crystal	space group	functional	remark	result
BaAg2SnTe4	I222	r2SCAN	-	total spin moment 0.00 μB/formula unit
MnPdAu4Ni6	Pmm2	PBEsol	doubtful; another spin order may be lower	net magnetic moment 6.35 μB/formula unit
B2 NiMn	-	LAK	-	total spin moment per formula unit 4.80 μB
wurtzite ZnTe	P63mc	r2SCAN	-	magnetic moment 0.00 μB per formula unit
Sr2CrTaO6	I4/m	PBEsol+SOC	not the ground state	total magnetic moment 3.00 μB/formula unit
TiFe3N	P4/nmm	r2SCAN	-	M_tot per f.u. 0.00 μB
PbSnO4	I-4m2	r2SCAN	-	total moment μ_tot 0.00 μB per formula unit
BaSrBe4N4	P4/m	r2SCAN	-	magnetic moment 0.00 μB per formula unit
CuBe2AlSe4	Pc	HSE06	-	net moment per formula unit 0.00 μB
MgTaTeO6	P-31c	r2SCAN	-	net moment per formula unit 1.0 μB
Rb2Au12Sn7	P-3	r2SCAN	-	net moment 0.00 μB/formula unit
ScMn2Si2	I4/mmm	LDA	other calculations of this phase find no net moment	net moment 3.19 μB/formula unit